DFT results

AgFe(SeO3)2 (Pna21) by r2SCAN+U and HSE06 => high-frequency dielectric constant ε$_{∞}$ 3.97, ε$_{ion}$ 6.54, n 1.99, optical anisotropy Δn 0.111, below-gap reflectance 0.110, optical polarizability 16.8 Å³ per formula unit
FeW$_{3}$V$_{4}$ (P4/mmm) by r²SCAN => density of states at the Fermi energy 0.50 per eV per atom
C$_{12}$H$_{10}$I$_{2}$CdN$_{2}$O$_{4}$ (P$\bar{1}$) by DD-RSH-CAM => computed VBM–CBM gap 4.19 eV
GaCdSbTe (R3m), for T = 600 K by r2SCAN+rVV10 => κ$_{L}$ 2.8 W/m·K, monoisotopic lattice thermal conductivity 2.9 W/m·K, lattice thermal conductivity including grain-boundary scattering (100 nm grains) 2.0 W/m·K, lattice thermal diffusivity 2.2 mm²/s, volumetric heat capacity at constant volume 1.31 MJ/(m³ K), heat-capacity-weighted anharmonic linewidth-to-frequency ratio in percent 3.2
CoFeO(PO4) (Pnma), at 600 K by r2SCAN+U => cutoff frequency for 50% of the phonon heat transport 66 1/cm, cutoff frequency for 90% of the phonon heat transport 314 1/cm
UPbRb$_{2}$Se$_{4}$ (P2/m) by r2SCAN+rVV10 => net magnetization 0.00 μB/atom
Bi$_{2}$Sn$_{6}$Pd (P$\bar{6}$2m) by r2SCAN+rVV10 (remark: elastically unstable) => C11 66.7 GPa, C12 71.5 GPa, C13 40.7 GPa, C33 77.8 GPa, C44 10.0 GPa
RuCoNiAl3 (P4mm), +1% biaxial strain in the (110) plane by MACE-MPA-0 (machine-learned potential) => lowest zone-center optical phonon frequency (negative if imaginary) 115.7 1/cm
GaSc$_{2}$Y (P4/mmm) by r²SCAN => net magnetization 0.11 μB/atom
Cd$_{2}$OS (I$\bar{4}$2d), hole transport by r2SCAN + SOC (remark: The undoped crystal's own electrons and holes change the coefficient by 10 μV/K or more up to 10¹⁸ per cm³ at 600 K and up to 10¹⁹ at 900 K, and the second set's often at heavier doping and lower temperature too. Those values, of which some even have their sign reversed, hang on the gap, and on giving electrons and holes the same relaxation time. r2SCAN usually makes a gap too narrow. HSE06 gives these bands a gap of 1.33 eV) => peak relaxation-time-normalized power factor at 300 K with S at least 100 μV K⁻¹ in absolute value 11 ×10¹⁰ W/(m K² s)
Y$_{3}$Se$_{2}$ (P$\bar{3}$m1) by r2SCAN+rVV10 => main component V$_{zz}$ of the EFG tensor at Se 2.48 ×10²¹ V/m², Se-site field-gradient asymmetry parameter 0.00
Ga$_{2}$InAs$_{2}$Sb (I$\bar{4}$m2) by HSE12 => computed minimum direct energy gap 0.667 eV, harmonic mean of the directional hole effective masses 0.098 m0
IrAc$_{2}$K$_{2}$O$_{7}$ (R$\bar{3}$c) by r²SCAN => E_above_hull 0.0 meV per atom, cohesive energy E$_{c}$ 5.31 eV atom⁻¹, crystal density 7.30 g/cm³, formation energy E$_{f}$ calculated with spin–orbit coupling (SOC) -2.331 eV atom⁻¹
Co$_{6}$MgAs$_{2}$P$_{2}$ (Amm2) by r²SCAN => net magnetization 0.22 μB/atom
ilmenite SnZnO$_{3}$, +2.4% uniaxial deformation along [0001] by PET-MAD-S 1.6 (machine-learned potential) => lowest zone-center optical phonon frequency (negative if imaginary) 112.2 1/cm
Co$_{21}$Zr$_{2}$B$_{6}$ (Fm$\bar{3}$m) by r²SCAN => absorptive part ε$_{2}$ of the complex permittivity for 633 nm light 28